Simulation summary

Hf3TiIn2Al2 (I4mm)
functional: r²SCAN+rVV10+SOC
conventional cell volume (16 atoms): 305.9 Å³

Pb₂ZrNbO₆ (P4/m)
functional: DFT (PBEsol)
unit-cell volume: 134.8 Å³
number of atoms in the cell: 10

Ag₂InSbO₅ (P4mm)
functional: DFT (PBE)
conventional cell volume: 134.8 Å³
number of atoms in the cell: 9
volume per atom: 14.98 Å³

Pd₄Ge (P-1)
functional: DFT (r2SCAN)
cell volume (10 atoms): 149.4 Å³

Ba2N (R-3m)
functional: DFT (PBE)
volume of the unit cell (hexagonal axes): 318.8 Å³
number of atoms in the cell: 9

Ta₂WAl₃ (R-3m)
functional: SevenNet-l3i5 (machine-learned potential)
unit-cell volume (hexagonal axes, 18 atoms): 293.0 Å³

Al₆Se₇ (P2₁/m)
functional: DFT (PBE)
unit cell volume: 564.0 Å³
number of formula units Z: 2

Cu₃TaTe₂S₂ (Cmm2)
functional: HSE06+D3
cell volume V (Z = 2): 355.7 Å³